Compound	Space group	System	Method	Result
NbO(PO4)	No. 12	(0 0 1) facet	DFT (r2SCAN)	surface IP 9.11 eV
K2SeI6	No. 87	-	r2SCAN+rVV10	effective mass of holes in the a–b plane 0.71 m_0
Ag2GeF8	No. 12	-	r2SCAN+rVV10 shifted to the HSE06 gap	calculated absorption onset relative to the band gap 0.19 eV; direct absorption edge (α = 10 μm⁻¹) 2.74 eV; direct absorption coefficient at 589 nm 0.00 per μm; η_max of an ideal 0.5 μm thick solar cell (direct transitions only) 8.2 %
WAs2	No. 12	-	DFT (r2SCAN)	ε″ (interband, 0.5 eV) 41; ε″ (interband, 0.75 eV) 22; ε″ (interband, 1 eV) 21; ε″ (interband, 1.25 eV) 16; ε″ (interband, 1.5 eV) 11; ε″ (interband, 2 eV) 16